| Formula | Symmetry | Theory | Result | experiment |
|---|---|---|---|---|
| YAc3P2N6 | P-3m1, No. 164 | r²SCAN | cohesive energy per atom 5.61 eV per atom; calculated density 7.66 g/cm³; ΔEf with SOC -1.422 eV per atom | - |
| Sr3Al | P4/mmm, No. 123 | r²SCAN | cohesive energy per atom 2.30 eV per atom; calculated density 2.79 g/cm³ | - |
| Cr3Pd2 | C2/m, No. 12 | r²SCAN | cohesive energy per atom 3.76 eV per atom; calculated density 8.48 g/cm³ | - |
| Li4Pa3NpTe8 | R-3m, No. 166 | r2SCAN+rVV10 | cohesive energy per atom 4.34 eV per atom; calculated density 7.13 g/cm³; ΔEf with SOC -1.060 eV per atom | - |
| MgO | P42/mnm, No. 136 | AFQMC | cohesive energy per atom 5.067 eV per atom | MgO (Fm-3m): cohesive energy 998.57 kJ/mol (298.15 K, atomisation enthalpy at 298 K) |
| Ba2PdGe | R3m | r2SCAN+rVV10 | cohesive energy per atom 3.89 eV per atom; calculated density 4.90 g/cm³ | - |
| Ba4SrCa5 | P4/mmm, No. 123 | r²SCAN | cohesive energy per atom 1.99 eV per atom; calculated density 2.59 g/cm³ | - |
| PdAuF5 | P-1 | r²SCAN | cohesive energy per atom 2.98 eV per atom; calculated density 6.26 g/cm³; ΔEf with SOC -1.298 eV per atom | - |